Computed values

At the r2SCAN+SOC level, monoclinic Ru$_{2}$Ta$_{2}$CN [Pm, no. 6] shows a unit cell volume (Z = 1) of 75.33 Å³.

At the r2SCAN+D3(BJ) level, trigonal ScZnCuO$_{3}$ [P3m1, no. 156] shows a unit cell volume of 63.63 Å³ and a number of formula units Z of 1.

According to r2SCAN+rVV10, tetragonal TcRb$_{2}$Cl$_{6}$ [I4/mmm, no. 139] has a conventional cell volume (18 atoms) of 479.3 Å³.

According to revPBE, rutile FeF2 [P42/mnm] has a conventional cell volume (Z = 2) of 77.94 Å³.

At the r2SCAN+rVV10 level, ScGe2BiS5 [R3m] shows a unit-cell volume (hexagonal axes) of 614.4 Å³ and a number of formula units Z of 3.

At the r2SCAN+rVV10 level, monoclinic CuNa$_{2}$KO$_{2}$ [C2/m, no. 12] shows a unit-cell volume of 189.8 Å³ and a number of atoms in the cell of 12.

According to r2SCAN, Au2InSb [R-3m] has a unit cell volume (hexagonal axes) of 275.4 Å³, a number of formula units Z of 3 and a volume per atom of 22.95 Å³.

At the PBEsol level, tetragonal AlZrAu$_{2}$ [P4/mmm, no. 123] shows a conventional cell volume of 69.35 Å³ and a number of atoms in the cell of 4.

According to r2SCAN+U, Rb2KFeF6 [Fm-3m] has a volume of the conventional unit cell of 698.4 Å³, a number of formula units Z of 4 and a volume per atom of 17.46 Å³.

At the EAM (force field) level, orthorhombic MoW$_{5}$ [Cmmm, no. 65] shows a unit-cell volume (Z = 2) of 190.1 Å³.

At the r2SCAN level, tetragonal Tl$_{5}$TmNa$_{2}$ [P4/mmm, no. 123] shows a cell volume V of 213.5 Å³ and a number of atoms in the cell of 8.

According to r2SCAN, cubic SnAgSrBa [F$\bar{4}$3m, no. 216] has a conventional cell volume (16 atoms) of 543.8 Å³.

At the LDA level, orthorhombic TiTlOSe [Pmm2, no. 25] shows a volume of the unit cell (4 atoms) of 85.96 Å³.

According to revTPSS, γ-CuI [F-43m] has a volume of the unit cell of 215.2 Å³, a number of atoms in the cell of 8 and a volume per atom of 26.90 Å³.

At the PBE level, tetragonal VSr$_{2}$GaO$_{6}$ [P4/mmm, no. 123] shows a volume of the unit cell (Z = 1) of 119.1 Å³ and a volume per atom of 11.91 Å³.

According to r2SCAN+rVV10, triclinic TlI$_{5}$ [P$\bar{1}$, no. 2] has a unit cell volume of 529.1 Å³ and a number of formula units Z of 2.

According to PBEsol, hexagonal In$_{2}$Pt$_{3}$ [P6$_{3}$/mmc, no. 194] has a unit cell volume (20 atoms) of 370.6 Å³ and a volume per atom of 18.53 Å³.

According to r2SCAN, orthorhombic AlB$_{4}$C$_{6}$N$_{2}$ [Amm2, no. 38] has a cell volume V of 562.6 Å³ and a number of atoms in the cell of 52.

According to MACE-MPA-0 (machine-learned potential), ZrHf3Si4 [Pmm2] has a volume of the unit cell of 143.1 Å³, a number of formula units Z of 1 and a volume per atom of 17.89 Å³.

At the MS2 level, cubic ordered Na$_{0.75}$Li$_{0.25}$I [P$\bar{4}$3m, no. 215] shows a cell volume (8 atoms) of 328.7 Å³.

At the r2SCAN level, β-cristobalite SiO$_{2}$ [I$\bar{4}$2d, no. 122] shows a unit-cell volume of 180.3 Å³ and a number of atoms in the cell of 12.

According to r2SCAN, hexagonal AlGaLa [P6$_{3}$/mmc, no. 194] has a volume of the unit cell of 148.0 Å³ and a number of atoms in the cell of 6.

At the HSE12 level, hexagonal CuBaSi [P$\bar{6}$m2, no. 187] shows a unit-cell volume of 76.44 Å³ and a number of formula units Z of 1.

At the GFN1-xTB (tight binding) level, GeBi2Te4 [I-4m2] shows a cell volume V (14 atoms) of 409.5 Å³ and a volume per atom of 29.25 Å³.